Computed values

According to r²SCAN+rVV10, a rhombohedral bismuth(0001)/tetragonal Bi₂OS₂(001) junction has a shortest distance across of 3.57 Å.
According to r²SCAN+rVV10, P63/mmc Hf2S(10-10) on P3121 BiPO4(0001) has a shortest distance across of 2.00 Å and an interface dipole of -0.35 eV.
At the r²SCAN+rVV10 level, a face-centered cubic platinum(110)/cubic SiGe(110) junction shows a shortest distance across of 2.29 Å and an interface dipole of 0.269 eV.
At the r²SCAN+rVV10 level, a rhombohedral aluminum fluoride (0001)/hexagonal tungsten diselenide (0001) junction, coincidence cell 2 shows a shortest distance across of 3.09 Å and an interface dipole of -0.0644 eV.
According to r²SCAN+rVV10, a silica(100) [P4₁2₁2]/tetragonal InGaP₂(100) [zincblende (110)] junction has a shortest distance across of 1.66 Å.
According to r²SCAN+rVV10, a rutile-type iridium oxide (100)/cubic indium arsenide (110) junction has a shortest distance across of 1.92 Å and an interface dipole of 1.41 eV.
At the r²SCAN+rVV10 level, I4/mmm MoSi2(001) on P3221 SiO2(01-11) shows a shortest distance across of 1.65 Å.
At the r²SCAN+rVV10 level, a tantalum nitride (112̄0) [P6̄2m]/tetragonal BaNb₄O₆(001) junction shows a shortest distance across of 2.12 Å.
According to r²SCAN+rVV10, Fm-3m Rh(111) on C2/c CaGa4O7(100) has a shortest distance across of 2.04 Å and an interface dipole of -0.48 eV.
According to r²SCAN+rVV10, a cubic zirconium nitride (100)/cubic aluminum arsenide (110) junction has a shortest distance across of 2.76 Å and an interface dipole of -2.48 eV.
According to r²SCAN+rVV10, a B1 neodymium antimonide (100)/cubic barium zirconate (100) junction has a shortest distance across of 2.49 Å and an interface dipole of 1.54 eV.
According to r²SCAN+rVV10, a cubic scandium arsenide (100)/tetragonal Ba₃In₂O₆(001) junction has a shortest distance across of 2.00 Å and an interface dipole of 1.49 eV.
At the r²SCAN+rVV10 level, a tetragonal diplatinum silicide (101)/bixbyite gadolinium oxide (110) junction shows a shortest distance across of 1.67 Å and an interface dipole of 2.19 eV.
According to r²SCAN+rVV10, a tetragonal molybdenum disilicide (001)/trigonal germanium dioxide (011̄1) junction, coincidence cell 2 has a shortest distance across of 1.63 Å.
At the r²SCAN+rVV10 level, a tetragonal Ti₅Si₄(001)/monoclinic zirconia(111̄) junction shows a shortest distance across of 1.85 Å and an interface dipole of -0.104 eV.
According to r²SCAN+rVV10, an orthorhombic Pd₇Se₄(100)/orthorhombic AlGaN₂(100) [wurtzite (11-20)] junction has a shortest distance across of 2.13 Å.